DFT results

We ran r²SCAN on Co2NiGa3 (P4/mmm) and found that its volume of the conventional unit cell (Z = 1) is 69.95 Å³.

We ran r²SCAN on 3R beta-CuSCN (R3m) and found that its volume of the conventional unit cell (hexagonal axes, Z = 3) is 203.5 Å³.

When rhombohedral ScAgTe2 (R3m, #160) is calculated with r²SCAN, the volume of the conventional unit cell (hexagonal axes) is 351.2 Å³ and the number of atoms in the cell is 12.

When tetragonal TaOs (P4/mmm, #123) is calculated with r²SCAN, the volume of the conventional unit cell (2 atoms) is 31.98 Å³ and the volume per atom is 15.99 Å³.

When orthorhombic BeHgZnTe3 (Imm2, #44) is calculated with MS0, the volume of the conventional unit cell is 336.9 Å³, the number of formula units Z is 2 and the volume per atom is 28.07 Å³.

When WGeSi (C2/m) is calculated with PET-MAD-S 1.6 (machine-learned potential), the volume of the conventional unit cell (12 atoms) is 170.3 Å³.

When Pt2CuIn (P4/mmm) is calculated with PET-OMat-S (machine-learned potential), the volume of the conventional unit cell is 63.33 Å³ and the number of atoms in the cell is 4.

When AsTe (Fm-3m) is calculated with OFR2, the volume of the conventional unit cell (8 atoms) is 200.7 Å³.

We ran GGA-PBE on rhombohedral YBiTeSe (R3m, #160) and found that its volume of the conventional unit cell (hexagonal axes, Z = 3) is 374.3 Å³ and its volume per atom is 31.19 Å³.

We ran HSE12 on trigonal SrGe2Te3 (P-3m1, #164) and found that its volume of the conventional unit cell (Z = 1) is 180.8 Å³.

When orthorhombic MnFePd3Co3 (Amm2, #38) is calculated with PET-OMat-S (machine-learned potential), the volume of the conventional unit cell (16 atoms) is 210.8 Å³ and the volume per atom is 13.18 Å³.

We ran r²SCAN on hexagonal SiAs2O7 (P6_3/m, #176) and found that its volume of the conventional unit cell (Z = 2) is 257.6 Å³ and its volume per atom is 12.88 Å³.

We ran r²SCAN on monoclinic Ca2SiS4 (P2_1/m, #11) and found that its volume of the conventional unit cell is 312.5 Å³ and its number of formula units Z is 2.

When MoO3 (P31c) is calculated with r²SCAN+U, the volume of the conventional unit cell (Z = 4) is 199.7 Å³ and the volume per atom is 12.48 Å³.

When B2 TaW is calculated with LDA, the volume of the conventional unit cell is 32.16 Å³, the number of formula units Z is 1 and the volume per atom is 16.08 Å³.

We ran r²SCAN+U on tetragonal MnScO4 (I4_1/amd, #141) and found that its volume of the conventional unit cell (Z = 4) is 276.0 Å³.